formula, space group, system, lab value, theory, result
PdMnAs, P6̄2m, -, -, r²SCAN, enthalpy of formation -0.43 eV/atom
Li2SnS3, C2/c, -, -, HSE06+D3, magnetization M 0.00 μB/atom
ordered InSe₀.₇₅S₀.₂₅, Pm, "2D form, 2-layer stack", -, r²SCAN+D3(BJ), cleaving energy 0.26 J/m^2
half-Heusler InLiSi, -, -, -, GGA-PBEsol, shear modulus (VRH average) 42.64 GPa; Young's modulus (Voigt–Reuss–Hill average) 101.7 GPa; second-order elastic constant C11 102.8 GPa; second-order elastic constant C12 31.08 GPa; second-order elastic constant C44 47.88 GPa; ν_H 0.192
Os₃Re₂Ta₁₁Se₂, P4mm, -, -, r²SCAN+rVV10, magnetization M 0.00 μB/atom
TaHfCN, P4/mmm, -, -, PET-OMAD-S (machine-learned potential), atomic volume 11.2 Å^3/atom
cadmium bromide (CdBr₂), P3̄m1, -, "CdBr2 (R-3m): formation enthalpy = -75.8 kcal/mol, or -1.1 eV/atom (298 K)", r²SCAN+rVV10, enthalpy of formation -1.05 eV/atom
rhombohedral perovskite cesium germanium bromide, -, -, -, HSE, "HSE06 lattice constant of the cubic phase 5.57 Å; wavenumber of the lowest-lying polar optical mode with the HSE06 hybrid functional -118 cm⁻¹, negative if imaginary; E_nonpolar − E_polar for the deepest polar minimum (HSE06) 138.1 meV per formula unit; polarization at the double-well minimum (HSE06) 30.3 μC cm⁻²; polar-mode Z* (HSE06) 7.78 e"
Sr₂SBr₂, P6₃mc, -, -, r²SCAN, atomic volume 33.8 Å^3/atom
Pt₂Fe₉Ge, Cmmm, -0.5% strain applied along the [100] axis, -, GGA-PBE, "DOS near E_F (about ±0.4 eV) 0.969 states/eV per atom; electron spin polarization in an energy window around E_F -39.45 %; max. atomic spin moment m_s 2.648 μ_B; strain energy 0.166 meV/atom; uniaxial stress (+ tensile, − compressive) -0.851 GPa"
Zr₃O, P6₃22, "Zr-site W (W_Zr), 1 out of 18", -, LDA, DOS near E_F (about ±0.4 eV) 0.671 states/eV per atom
SnNa₄Sb₃, Pmm2, -, -, r²SCAN+rVV10, minimum plasma energy over polarizations 1.88 eV; solar-weighted absorptance of a planar surface 42 %; negative of the ratio of the real to the imaginary part of the permittivity at 633 nm 0.76; reflectance (633 nm) 55 %
PtO2, C2/m, -, -, r²SCAN, atomic volume 11.2 Å^3/atom
ScB₃C, Cmmm, -, -, r²SCAN, enthalpy of formation -0.39 eV/atom
TaMnBa₂O₆, I4/mmm, -, -, r²SCAN, calculated energy band gap 0.88 eV
chalcopyrite lithium gallium telluride, -, -, -, LDA, enthalpy of formation -0.59 eV/atom